First-principles data

BaBe2Sb2 (space group I4/mmm) was studied in optB88-vdW, where its density of states within about 0.2 eV of the Fermi level equals 0.074 states/eV per atom.
KLuS2 (space group R-3m) was studied in DFT (r2SCAN), where its rms displacement along one axis at 298 K (K) equals 0.119 Å, its rms displacement along one axis at 298 K (Lu) equals 0.084 Å and its rms displacement along one axis at 298 K (S) equals 0.088 Å.
La3Ni2Pd2Ge4 (space group Immm, no. 71) was studied in DFT (r2SCAN), where its reflectance (450 nm) equals 42 %, its reflectance (550 nm) equals 38 %, its reflectance (633 nm) equals 40 % and its reflectance (650 nm) equals 43 %.
SnMoS3Te (space group P3m1) was studied in HSE06+D3(BJ), where its bulk modulus equals 44 GPa.
Within DFT (r2SCAN), NbW3Mo (space group Fmm2, no. 42) (at 6 GPa) is found to have a volume of 15.9 Å³ per atom.
Within DFT (r2SCAN), Rb2Ge4O7 (space group P-3m1) is found to have a calculated band gap of 3.77 eV.
Within r²SCAN with HSE06 band edges, lithium on the strontium site in celestine (SrSO4) (remark: further charges may be stable) is found to have a transition level above valence band (0/-1) of 1.65 eV and a transition level below conduction band (0/-1) of 6.44 eV.
Within r²SCAN+rVV10 with HSE06 band edges, Hg on Cd's site in HgCd3S4 (space group P-43m) (in the growth that favours it most) is found to have a formation energy with Fermi level in mid gap of 0.08 eV.
Within r²SCAN+U and HSE06, CuMnP2O7 (space group C2, no. 5) is found to have a strongest infrared line of 1028 cm-1, a strongest infrared line's intensity of 2291 km/mol, a total infrared intensity of 9463 km/mol and a highest polar longitudinal frequency of 1214 cm-1.
Ba3Pd2Ag2Zn4 (space group P-3m1, no. 164) was studied in DFT (r2SCAN), where its volume equals 26.4 Å³ per atom.
Within DFT (r2SCAN), WCoP (space group Pnma) is found to have a magnetic moment of 0.00 μB per atom.
N-type conduction in tolovkite (IrSbS) was studied in HSE06+SOC, where its Seebeck coefficient at 600 K (doping 1e+18 per cm³) equals -762 μV/K, its Seebeck coefficient at 600 K (doping 1e+19 per cm³) equals -564 μV/K, its Seebeck coefficient at 600 K (doping 1e+20 per cm³) equals -368 μV/K and its Seebeck coefficient at 600 K (doping 1e+21 per cm³) equals -184 μV/K.
Within DFT-PBEsol, ZnCdTaN3 (space group Cm) (1 + 1 superlattice) is found to have a hole mass (harmonic mean over directions) of 1.246 m_e.
Within DFT (r2SCAN), Ni2PdAl2 (space group P4/mbm, no. 127) is found to have a quadrupole coupling size (Al) of 7.35 MHz and a highest NQR line (Al) of 1.95 MHz.
BiPtScO6 (space group P42nm) (at 300 K) was studied in DFT (r2SCAN), where its median free path (heat carriers) equals 78 nm, its median speed (heat carriers) equals 3.0 km/s and its median lifetime (heat carriers) equals 24 ps.
PbMgF4 (space group Cmc21) was studied in DFT (r2SCAN), where its energy above hull equals 11 meV/atom, its cohesive energy equals 4.53 eV/atom, its density equals 6.29 g/cm³ and its formation energy with spin-orbit coupling equals -3.124 eV/atom.